DFT results

r²SCAN+U gives Ce2MnO4 [Fd-3m] a magnetic moment per atom of 0.00 μB/atom.